DFT results

YZn<sub>2</sub> intermetallic (Imma) | PBEsol+U | average DOS within approximately ±0.4 eV of the Fermi level: 0.689 states/eV per atom
MoWCoNi<sub>2</sub>Si<sub>4</sub> (C2), 100% unlike-species pairs, C2 ordering | GGA-PBEsol | average DOS within approximately ±0.4 eV of the Fermi level: 0.519 states/eV per atom | relative energy E<sub>rel</sub> (reference: Cm ordering): -0.457 meV atom⁻¹
C15 TiCo<sub>2</sub> | r²SCAN+SOC | average DOS within approximately ±0.4 eV of the Fermi level: 1.324 states/eV per atom
tungsten titanium iridium oxide (WTi<sub>2</sub>IrO<sub>8</sub>) (Cmm2), ε_[001] = +1.5%, uniaxial | MGGAC | average DOS within approximately ±0.4 eV of the Fermi level: 0.253 states/eV per atom
In5GaTe8 (I-4), +1.5% uniaxial strain along [001] | r²SCAN | average DOS within approximately ±0.4 eV of the Fermi level: 0.293 states/eV per atom | strain energy per atom: 0.653 meV atom⁻¹ | uniaxial stress (+ tensile, − compressive): 0.406 GPa
La<sub>8</sub>Ir<sub>5</sub>Ni intermetallic (I-4), V<sub>Ir</sub>[0] center (site 1 of 2), 28 atoms/cell | optB88-vdW | average DOS within approximately ±0.4 eV of the Fermi level: 0.619 states/eV per atom
Ta<sub>2</sub>Pd intermetallic (Fmmm), Ta<sub>Pd</sub>[0] center, 27 atoms/cell | optB86b-vdW | average DOS within approximately ±0.4 eV of the Fermi level: 0.838 states/eV per atom
zirconium tantalum sulfide (Zr<sub>3</sub>TaS<sub>8</sub>) (R-3m) | rVV10 | average DOS within approximately ±0.4 eV of the Fermi level: 0.340 states/eV per atom
LaPt<sub>2</sub>Al<sub>3</sub> intermetallic (P6/mmm) | HSE | average DOS within approximately ±0.4 eV of the Fermi level: 0.422 states/eV per atom
manganese nickel nitride (P-4m2) | GGA-PBEsol | average DOS within approximately ±0.4 eV of the Fermi level: 0.941 states/eV per atom | Hill shear modulus: 97.28 GPa | E<sub>VRH</sub>: 245.2 GPa | single-crystal elastic constant C11: 371.3 GPa | single-crystal elastic constant C12: 53.93 GPa | single-crystal elastic constant C13: 85.56 GPa
Mg8Cu5AuGe2 (C2/m) | GGA-PBEsol | average DOS within approximately ±0.4 eV of the Fermi level: 0.285 states/eV per atom
Ca<sub>3</sub>Cu intermetallic (P4/mmm) | r²SCAN | average DOS within approximately ±0.4 eV of the Fermi level: 0.875 states/eV per atom
Ni3P (I-4), -1.2% uniaxial strain along [001] | r²SCAN | average DOS within approximately ±0.4 eV of the Fermi level: 0.619 states/eV per atom | strain energy per atom: 0.851 meV atom⁻¹ | uniaxial stress (+ tensile, − compressive): -1.978 GPa
Sc₄AsTeSeS (Imma), Imma order with 100% unlike pairs | SCAN | average DOS within approximately ±0.4 eV of the Fermi level: 0.445 states/eV per atom
zirconium boride (Zr<sub>2</sub>B) (R-3m) | TM | average DOS within approximately ±0.4 eV of the Fermi level: 0.667 states/eV per atom
A15 Nb3Pt (Pm-3n), Rh substituting for Pt, 1 in 8 | DFT-LDA | average DOS within approximately ±0.4 eV of the Fermi level: 1.105 states/eV per atom
titanium arsenide (Ti<sub>4</sub>As<sub>3</sub>) (I-43d) | GGA-PBEsol | average DOS within approximately ±0.4 eV of the Fermi level: 0.792 states/eV per atom
niobium ruthenium oxide (NbRu<sub>3</sub>O<sub>8</sub>) (C2/m) | SCAN | average DOS within approximately ±0.4 eV of the Fermi level: 0.631 states/eV per atom
MgGa<sub>5</sub> intermetallic (R32) | WC (remark: doubtful) | average DOS within approximately ±0.4 eV of the Fermi level: 0.348 states/eV per atom
Cu<sub>3</sub>SbSe<sub>4</sub> (Pmm2) | r²SCAN | average DOS within approximately ±0.4 eV of the Fermi level: 0.519 states/eV per atom | relative energy E<sub>rel</sub> (reference: I-42m ordering): 64.80 meV atom⁻¹
Co<sub>6</sub>LiZnGa<sub>4</sub> intermetallic (I4/mmm), biaxial ε<sub>∥</sub> = -0.5%, (100) plane | SG4 | average DOS within approximately ±0.4 eV of the Fermi level: 0.884 states/eV per atom
La<sub>4</sub>RuCuAu<sub>2</sub> intermetallic (Pmm2) | GGA-PBEsol | average DOS within approximately ±0.4 eV of the Fermi level: 0.798 states/eV per atom | Hill shear modulus: 18.49 GPa | E<sub>VRH</sub>: 50.91 GPa | maximum phonon frequency at Γ (simulation cell): 139.5 cm⁻¹ | mixing energy relative to La<sub>4</sub>RuCu<sub>3</sub> and La<sub>4</sub>RuAu<sub>3</sub> in the Pmm2 structure: 4.047 meV atom⁻¹ | VRH Poisson's ratio: 0.376
LiYbS2 (R-3m) | r²SCAN+rVV10 | average DOS within approximately ±0.4 eV of the Fermi level: 2.650 states/eV per atom
In<sub>4</sub>Al<sub>3</sub>N<sub>2</sub>Sb<sub>5</sub> (R3m) | TASK | average DOS within approximately ±0.4 eV of the Fermi level: 0.086 states/eV per atom
MgY<sub>4</sub>Rh<sub>5</sub> intermetallic (P4/mmm), Ti<sub>Y</sub> center (14-fold site), on 1 of 16 sublattice sites | r²SCAN | average DOS within approximately ±0.4 eV of the Fermi level: 0.420 states/eV per atom
WAlS<sub>3</sub>O (P-1) | HSE (remark: doubtful: a missing or small moment may come from starting with too little spin, or none) | average DOS within approximately ±0.4 eV of the Fermi level: 0.248 states/eV per atom
V<sub>4</sub>SeS<sub>7</sub> (P3m1) | rVV10 | average DOS within approximately ±0.4 eV of the Fermi level: 0.636 states/eV per atom | spin polarization ratio near the Fermi energy: 11.76 % | largest local spin magnetic moment μ<sub>spin</sub>: 0.687 μ_B | mixing energy relative to VSe<sub>2</sub> and VS<sub>2</sub> in the P-3m1 structure: -1.313 meV atom⁻¹
TaNb<sub>2</sub>W<sub>3</sub> intermetallic (P2/m) | GGA-PBEsol | average DOS within approximately ±0.4 eV of the Fermi level: 0.711 states/eV per atom
TaNbPt2S6Se2 (Cm), -4.5% biaxial strain in the (001) plane | GGA-PBEsol | average DOS within approximately ±0.4 eV of the Fermi level: 0.393 states/eV per atom
AlCo<sub>2</sub>Ni intermetallic (P4/mmm) | r²SCAN | average DOS within approximately ±0.4 eV of the Fermi level: 0.701 states/eV per atom | spin polarization ratio near the Fermi energy: -61.02 % | largest local spin magnetic moment μ<sub>spin</sub>: 1.680 μ_B
Ca<sub>3</sub>Pd<sub>2</sub> intermetallic (R-3), Ca<sub>Pd</sub>[0] center, 30 atoms/cell | GGA-PBEsol | average DOS within approximately ±0.4 eV of the Fermi level: 0.505 states/eV per atom
La4Cu3Bi8 (P-4m2) | r²SCAN | average DOS within approximately ±0.4 eV of the Fermi level: 0.368 states/eV per atom